Computed values

When conduction electrons in rhombohedral InCuTeS in R3m, No. 160 is calculated with r2SCAN with spin–orbit coupling (remark: The undoped crystal's own electrons and holes change the coefficient by 10 μV/K or more up to 10²⁰ per cm³ at 300 K, up to 10²¹ at 600 K and up to 10²¹ at 900 K, and the second set's often at heavier doping and lower temperature too. Those values hang on the overlap, and on giving electrons and holes the same relaxation time. r2SCAN can close a real gap. HSE06 gives these bands no gap), the thermoelectric power at 900 K and a carrier density of 1e+18 cm⁻³ is -37 μV/K, the thermoelectric power at 900 K and a carrier density of 1e+19 cm⁻³ is -37 μV/K, the thermoelectric power at 900 K and a carrier density of 1e+20 cm⁻³ is -41 μV/K and the thermoelectric power at 900 K and a carrier density of 1e+21 cm⁻³ is -63 μV/K. We ran HSE06 with spin–orbit coupling on monoclinic AuSb2S2 in P2_1/m, No. 11 and found that its undoped electrical conductivity normalised by relaxation time τ (third principal axis, 300 K) is 7.5 ×10¹⁸ per Ω m s, its undoped electrical conductivity normalised by relaxation time τ (third principal axis, 600 K) is 7.6 ×10¹⁸ per Ω m s and its undoped electrical conductivity normalised by relaxation time τ (third principal axis, 900 K) is 7.8 ×10¹⁸ per Ω m s. When FeGa2Al6 in P-62m (spins parallel) is calculated with GGA-PBEsol, the N(E) within ~0.4 eV of EF is 0.343 states/eV per atom, the spin polarization P close to the Fermi level is 0.92 % and the largest local spin magnetic moment μ_spin is 0.407 μB. We ran r²SCAN on tetragonal Pt3Ni12Fe in P4/mmm, No. 123 and found that its calculated band-gap energy (incl. SOC) is 0.00 eV. We ran r2SCAN+rVV10 on I41/a CaMoO4(112) on Fd-3m Si(111), fit 2 and found that its shortest interatomic distance across the interface is 1.70 angstrom. When V(Ga) in orthorhombic Ga5As3Se3 in Pmm2, No. 25 (1a (0, 0, 0), allowed μi giving the lowest defect ΔHf) is calculated with r2SCAN+rVV10 with HSE06 band edges (remark: further charges may be stable), the formation energy in the +1 charge state with the Fermi level at the valence band maximum is 2.41 eV, the formation energy in the 0 charge state with the Fermi level at the valence band maximum is 3.04 eV, the formation energy in the -1 charge state with the Fermi level at the valence band maximum is 3.25 eV and the formation energy in the -3 charge state with the Fermi level at the valence band maximum is 3.98 eV. We ran r²SCAN on tetragonal CdRb3H5 in I4/mcm, No. 140 and found that its mh* (ab plane) is 1.6 m0 and its hole effective mass along the c axis is 1.2 m0. When a 2D form of orthorhombic ScSeCl in Pmmn, No. 59 (1L nanosheet) is calculated with PET-MAD-S 1.6+D3(BJ) (machine-learned potential), the energy of cleavage is 0.25 J/m2. When BeO(11-20) grown on Mo(100) is calculated with r2SCAN+rVV10 (remark: this method missed its lab check), the bulk-crystal DC dielectric constant of the film material in the thickness direction is 6.71 and the high-frequency relative permittivity ε∞ of the film's bulk crystal along the interface normal is 2.95. When trigonal GaGeO3 in P-31m, No. 162 (calculated at 600 K) is calculated with r²SCAN, the lattice thermal conductivity (κl) along [100] is 13 W/(m K), the κL along b is 13 W/(m K) and the κL along c is 8.7 W/(m K). We ran r²SCAN on orthorhombic AlPtMgLa in Amm2, No. 38 and found that its σ_abs/V for a small spherical nanoparticle in water at λ = 400–700 nm is 17 μm²/μm³ and its σ_abs/V for a small spherical nanoparticle in water at λ = 700–1350 nm is 5.6 μm²/μm³. When AlHf2N MAX phase is calculated with MACE-MPA-0 (machine-learned potential) (remark: without LO-TO splitting), the top zone-centre optical mode is 388 cm⁻¹. We ran r²SCAN on tetragonal NiCu2Mo in P4/mmm, No. 123 (same cell size and shape as MoRu2Ni) and found that its mean nearest-neighbour (NN) spacing is 2.637 angstrom and its average distance from the Cu site to its 12 nearest neighbors is 2.655 angstrom. We ran r²SCAN on AlB2-type VB2 and found that its elastic stiffness c33 is 514 GPa, its elastic stiffness c44 is 235 GPa and its elastic stiffness c66 is 298 GPa. When monoclinic In3Mo4Zr2C3 in C2/c, No. 15 is calculated with r²SCAN, the principal component of the electric field gradient at the zirconium site is 1.83 ×10²¹ V/m², the EFG asymmetry (Zr) is 0.83, the modulus of the zirconium nuclear quadrupole coupling e²Qq/h is 7.78 MHz and the highest ν_NQR(Zr) is 2.12 MHz. We ran r2SCAN+rVV10 on C4H6CaN6O8P2 in P21/c and found that its bulk/shear modulus ratio is 1.46, its longitudinal acoustic velocity is 4.47 km/s, its vt is 2.67 km/s, its mean sound speed is 2.96 km/s, its Debye temperature (ΘD) is 394 K and its amorphous limit of the lattice thermal conductivity is 1.1 W/(m K).